Calculated properties

With r²SCAN+rVV10, we obtain for monoclinic Ag₂Te₃Ti (C2/m) an E(VB) − E(VB−1) of 0.36 eV.
Calculations on rhombohedral Hf₂Mo₃Nb (R3̄m) with r²SCAN yield a density of states at the Fermi energy including spin-orbit interaction of 0.53 per eV per atom.
With r²SCAN, we obtain for Ca3Zn9Al2 (Immm) a ρλ along the worst axis of 19.4 ×10⁻¹⁶ Ω m².
With r²SCAN+rVV10, we obtain for monoclinic AuCuRb₂S₂ (C2/m) a S 3p electron count per atom (filled states) of 5.0 and a S 3p-band center vs. VBM (occupied states) of -2.82 eV.
Calculations on tetragonal Ir₂Sm₅Tl (I4/mcm) with r²SCAN yield a r²SCAN fraction of the positive part of CTE(300 K) compensated by modes with γ_i < 0 of 0.00 % and a r2SCAN full-QHA average linear CTE at room temperature of 14.9 ppm/°C.
Calculations on orthorhombic CoFe₂S₃ (Pmmn) with r²SCAN yield a bulk modulus of 24 GPa.
Calculations on rhombohedral BaF₆K₄ (R3̄c) with r²SCAN yield an electron mass m* in the basal (ab) plane of 0.57 m0 and an effective electron mass in the c direction of 0.62 m0.
With r²SCAN, we obtain for monoclinic potassium dichromate (C2/c) an elastic modulus c11 of 47.1 GPa, an elastic modulus c12 of 11.8 GPa, an elastic modulus c13 of 14.0 GPa, an elastic modulus c22 of 43.6 GPa, an elastic modulus c23 of 12.1 GPa and an elastic modulus c33 of 50.4 GPa.
Calculations on hole carriers in monoclinic CaSn₅Te₆ (C2/m) with HSE06+SOC yield a thermoelectric power at 900 K and a carrier density of 1e+18 cm⁻³ of 219 μV/K, a thermoelectric power at 900 K and a carrier density of 1e+19 cm⁻³ of 379 μV/K, a thermoelectric power at 900 K and a carrier density of 1e+20 cm⁻³ of 225 μV/K and a thermoelectric power at 900 K and a carrier density of 1e+21 cm⁻³ of 88 μV/K.
Calculations on tetragonal Co₂N₂U (P4mm) with r²SCAN yield a volume of 11.9 A^3/atom.
With r²SCAN with HSE06 band edges, we obtain for nitrogen incorporated on the oxygen sublattice in cubic O₆Sc₃Y (Ia3̄) (remark: further charges may be stable) a number of unpaired spins in charge state +2 of 1, a number of unpaired spins in charge state 0 of 1 and a number of unpaired spins in charge state -1 of 0.00.
With r²SCAN+U, we obtain for triclinic CuO₆V₂Zn (P1̄) (remark: the magnetic order is undecided) a largest site-resolved magnetic moment of 0.76 μ_B, a magnetisation μ_0M of 0.10 T and an energy of the lowest non-ferromagnetic order relative to the ferromagnetic state of 1 meV per magnetic atom.
Calculations on Co on Si's site in amorphous HfSiO4 (mean over sites) with HSE06 (remark: this method failed its lab check; a learned potential made the glass) yield an effective Hubbard U in charge state -1 of 0.95 eV and an effective Hubbard U in charge state -2 of 2.89 eV.
Calculations on a vertical PtTe₂/GaGeTe heterostructure of monolayers with r²SCAN+rVV10 yield an E_b of 13.3 meV Å⁻², an interlayer separation of 3.85 Å and an interfacial dipole of 0.121 eV.
With HSE06, we obtain for cubic Al₂CuIr (Fm3̄m) a calculated bandgap energy of 0.00 eV.
Calculations on a neutral vacancy on the oxygen sublattice (2-fold site) in trigonal thallium aluminum molybdate (P3̄m1) (36 atoms/cell) with HSE06 yield a calculated widest band gap in the vicinity of the Fermi level of 2.939 eV and a calculated ε(lowest unoccupied) − ε(highest occupied) of 2.494 eV.
Calculations on tetragonal AgAlCd₂O₄ (I4̄2m) with r²SCAN yield an energy cost of the most favourable interchange of two atoms of different species of 0.57 eV.
With r²SCAN, we obtain for gamma-bismuth tungstate (remark: signs depend on the cell's orientation) an electronic contribution to the Pockels coefficient r13 of -0.75 pm/V, an electronic contribution to the Pockels coefficient r51 of -0.78 pm/V, an electronic contribution to the Pockels coefficient r33 of -1.08 pm/V, an electronic contribution to the Pockels coefficient r42 of -0.53 pm/V and an electronic contribution to the Pockels coefficient r23 of -0.51 pm/V.
With GGA-PBEsol, we obtain for Mg3Sc6Hf2Ti (Cmmm) (remark: doubtful: it relaxed to a cell whose proportions differ from the given one's by over 8%) a bulk modulus of 62 GPa.
Calculations on hexagonal Al₁₁InO₁₇ (P6₃/mmc) (+1% (101̄0) biaxial strain) with GGA-PBEsol yield a lowest optical phonon frequency at Γ (imaginary shown as negative) of 34.66 cm-1, an orientationally averaged electronic relative permittivity ε_r,∞ of 3.270 and a n_avg (long-wavelength limit, mean over directions) of 1.808.
With r²SCAN+SOC, we obtain for BaSrTe2 (R-3m) an intrinsic σ/τ along the a axis at 900 K of 0.00019 ×10¹⁸ per Ω m s and a relaxation-time-normalized electrical conductivity of the undoped crystal parallel to the c axis at 900 K of 0.00019 ×10¹⁸ per Ω m s.
Calculations on tetragonal CoTi₄ (I4/m) with r²SCAN yield a shear modulus μ of 52.0 GPa, an elastic modulus of 137 GPa, a Poisson's ratio ν of 0.31, a crystallographic density D_x of 5.36 g/cm3, an inverse volume compressibility of 122 GPa and an elastic anisotropy index Aᵁ of 0.67.
With HISS, we obtain for rhombohedral CsRhS₂ (R3̄m) an average electron effective mass of 0.39 m0.
Calculations on orthorhombic Bi₆Ca₄O₁₃ (Amm2) with r²SCAN yield a hole–LO-phonon Fröhlich coupling α_h of 3.51, a polaronic binding energy of a hole of 158 meV, a polaron mass for holes of 3.0 m0 and an effective longitudinal optical phonon frequency of 43 meV.
With r²SCAN, we obtain for Fe2Ni6Ga (C2/m) a volume of 11.1 A^3/atom.
Calculations on AgFe2GaTe4 (I-42m) with r²SCAN+rVV10 shifted to the HSE06 gap yield a refractive index n (λ → ∞) of 2.85, an ion-clamped dielectric constant of 8.11, a refractive index at a wavelength of 589 nm of 3.39, a birefringence in the long-wavelength limit of 0.016, a birefringence (λ = 589 nm) of 0.059 and an optical absorption edge at 1 μm⁻¹ (direct transitions only) of 2.09 eV.
With r²SCAN+rVV10, we obtain for amorphous ITZO (In:Sn:Zn = 84:9:7) (remark: a learned potential made the glass) a dens. of 6.747 g/cm3, a Young's modulus E of 104.142 GPa, a mean cationic coordination number ⟨CN⟩ of 5.560, a mean bond distance of 2.140 Å and a formation energy per atom (E_form) of -1.748 eV/atom.
With r²SCAN, we obtain for the (001) surface of KLaTiO4 (P4/nmm) a specific surface energy of 0.21 J m-2.
With r²SCAN, we obtain for tetragonal AuPt₉V₂ (P4/mmm) a magnitude of the spin contribution to the vanadium magnetic moment in the presence of SOC of 1.36 μ_B.
With r²SCAN+rVV10, we obtain for triclinic C₆H₈Cl₂CuN₄ (P1̄) a B/G ratio of 2.32, a longitudinal wave speed c_L of 3.71 km/s, a transverse sound velocity of 1.94 km/s, an average acoustic velocity of 2.17 km/s, a θ_D of 297 K and a κ_min of 0.89 W/mK.
With r²SCAN+rVV10, we obtain for Tl2CdSnTe4 (I-42m) (at 300 K) a frequency at 50% cumulative lattice thermal conductivity for 100 nm grains of 31 cm-1 and a frequency at 90% cumulative lattice thermal conductivity for 100 nm grains of 84 cm-1.
With r²SCAN with HSE06 band edges, we obtain for YSn₃/SiGe(110) (remark: this method failed its lab check) an n-SBH of 0.77 eV and a p-SBH of 0.26 eV.